DFT results

WC predicts that CaF2-type cobalt disilicide (+0.75% uniaxial strain along [001]) has a calculated energy gap of 0.00 eV.
GGA-PBEsol predicts that Sc2GaN3 (I4/mmm) has a bulk modulus of 211 GPa.
r²SCAN gives Ca2AlCl7 (#5) a net spin moment of 0.00 μB per atom.
LAK gives V (Im-3m) an electronic DOS in a window of about ±0.2 eV centered on the Fermi energy of 1.707 states/eV per atom and a mean Fermi velocity ⟨v_F⟩ of 3.929 10⁵ m/s.
r2SCAN+rVV10 gives orthorhombic silicon(IV) sulfide (-2.4% biaxial strain in the (100) plane) a calculated lowest direct band-gap energy E_dir of 3.253 eV.
r²SCAN gives LaOsSi3 (#107) a ρ_calc of 7.48 g/cc, an energy above the lowest-energy combination of other phases of 3 meV atom⁻¹, an atomisation energy per atom of 5.88 eV/atom and a DOS(E_F) of 0.37 per eV per atom.
r²SCAN gives Zr5Sn3S (#193) a r2SCAN electron-phonon resistivity at 300 K in the lowest-resistivity direction of 27.41 μΩ cm, a resistivity anisotropy ρ_max/ρ_min (r2SCAN) of 2.77, a phonon-limited resistivity at 77 K from the Ziman formula (r2SCAN) of 7.30 μΩ cm, a phonon-limited temperature coefficient of resistivity α (r2SCAN, 300 K) of 0.364 % per K, a Drude momentum relaxation time at T = 300 K calculated with r²SCAN of 16.1 fs and a ħω_p (r²SCAN) of 2.53 eV.
GGA-PBE gives ScInN2 (R-3m) a lowest zone-center optical phonon frequency (negative if imaginary) of 122.9 cm-1.
HSE gives calcium hydride iodide (#129) a calculated energy gap of 4.14 eV.
r²SCAN predicts that LiNiFe2O4 (#119) has a volume per atom of 9.0 A^3/atom.
r²SCAN gives KTa(BO3)2 (#148) a ρ_calc of 4.47 g/cc and an atomisation energy per atom of 6.59 eV/atom.
GGA-PBEsol gives Al2GaF9 (#164) a conduction-band effective mass of 0.56 m0.
an independent-particle absorption spectrum (r2SCAN, shifted to HSE06's gap) predicts that BiCdO3 (#146) (gap: HSE06, wavelength: 589, thickness: 500) has a calculated offset of the absorption edge above E_g of 0.33 eV, a variation of the optical absorption onset with polarisation of 0.00 eV, an α(589 nm) of 62.19 per μm, a theoretical maximum solar cell efficiency for a film 500 nm thick of 19.4 %, a n at 589 nm of 3.26 and a birefringence (λ = 589 nm) of 0.455.
r²SCAN gives RaHfS3 (#140) an enthalpy of formation of -2.11 eV/atom.
GGA-PBEsol gives wurtzite cadmium(II) selenide (-1% biaxial strain in the (0001) plane) (remark: without LO-TO splitting) a highest Γ-point phonon frequency of 186 cm-1.
GGA-PBEsol gives T2-MgAl2C2 (#164) (-1.6% biaxial strain in the (11-20) plane) an aggregate compressional wave velocity V_P of 9.754 km/s, a polycrystalline shear wave velocity of 5.830 km/s and a Θ_D (elastic) of 861.1 K.
r²SCAN gives FeBe5 (#216) a bulk modulus of 133 GPa.
r²SCAN gives YbY2Th2 (#166) an enthalpy of formation of 0.02 eV/atom.
r²SCAN predicts that Zn5TeSe4 (#119) has a volume per atom of 23.8 A^3/atom.
r2SCAN+D3 predicts that NbNI (Pmmn) has a net spin moment of 0.00 μB per atom.
r²SCAN predicts that CuSi2P3 (#9) (gap: HSE06, wavelength: 589, thickness: 500) has a calculated Kane energy at the minimum direct band gap of 0.00 eV.
GGA-PBE predicts that SmInF6 (Imma) (remark: 4f moments left out) has a net spin moment of 0.00 μB per atom.
r2SCAN+rVV10 gives MgInGaTe4 (#82) a volume per atom of 33.3 A^3/atom.
GGA-PBE predicts that RhPd7Se (Amm2) has a volume per atom of 15.9 A^3/atom.